Calculated properties

At the r2SCAN+rVV10 level, HoTlGeBr$_{6}$ [No. 149] shows a shortest Ho–Br bond length of 2.78 Å, a shortest Ge–Br bond length of 2.79 Å and a shortest Tl–Br bond length of 3.25 Å.
At the DFT (r2SCAN) level, the (100) surface of SrAg2SiSe2S2 [C2] (ending in Ag over SeS, from the bulk band edges) shows a surface electron affinity (EA) of 3.72 eV.
According to DFT (PBEsol), GaIrV [No. 107] has an elastic Debye temperature θ$_{D}$ of 384.4 K.
According to r2SCAN+rVV10, HgCdAsBr [Pmma] has an average Bader volume of Hg of 30.3 Å³, an average Bader volume of Cd of 23.0 Å³, an average Bader volume of As of 30.1 Å³ and an average Bader volume of Br of 37.9 Å³.
According to DFT (r2SCAN), calcite-type gallium borate (at 300 kelvin) has a lattice thermal conductivity κ$_{L}$ in the a direction of 17 W m-1 K-1, a LTC along the b-axis of 17 W m-1 K-1 and a κ$_{L}$ along c of 18 W m-1 K-1.
At the r2SCANh, of the electrons alone, at long wavelengths level, bismuth niobate [No. 9] shows a birefringence Δn of 0.077 and an index of refraction (n) of 2.315.
At the r2SCAN with independent particles and HSE06's gap level, NdTiSbO6 [P-1] (gap: HSE06, wavelength: 589, thickness: 500) shows a variation of the optical absorption onset with polarisation of 0.23 eV, an absorption coefficient at 589 nm of 0.00 per μm, a photovoltaic efficiency limit for an absorber thickness of 500 nm of 0.0 %, an independent-particle electronic dielectric constant of 4.01 and an Abbe no. of 30.9.
According to DFT (r2SCAN), Au$_{2}$Ca$_{2}$AsP [No. 187] has a DOS at E$_{F}$ with SOC of 0.03 per eV per atom.
At the WC level, AlSc$_{3}$N [No. 65] shows a DOS within ~0.2 eV of E$_{F}$ of 0.566 states/eV per atom.
According to DFT (r2SCAN), Mn$_{15}$Cs$_{4}$S$_{21}$ [No. 12] has a V/N of 20.7 Å3/atom.
At the DFT (r2SCAN) level, ZnGa6Sn2 [C2/m] shows an unscreened plasma frequency of 6.74 eV, a Fermi velocity v$_{F}$ (rms) of 10.1 ×10⁵ m/s, a ρ$_{0λ}$ product of 11.6 ×10⁻¹⁶ Ω m², a plasma frequency along the direction where it is lowest of 6.04 eV, a ħω_p (max) of 7.09 eV and a resistivity–mean free path product along the best axis of 10.3 ×10⁻¹⁶ Ω m².
According to r2SCAN+rVV10, the (10-2) surface of CaCo2O4 [P2/m] (no spin) has an E$_{surf}$ of 1.88 J m⁻².